Simulation summary

Crystal, Space group, Functional, ρλ along the worst axis [×10⁻¹⁶ Ω m²]
Rh3HfSc2, P4/mmm, DFT-r2SCAN, 10.6